DFT results

LuScO3 in R3m, on the lattice of InScO3 / WC / orientationally averaged effective hole mass (harmonic average): 0.857 m_0
Gd2Pt15In3 in R-3m / DFT (r2SCAN) / magnetization M: 0.71 Bohr magnetons per atom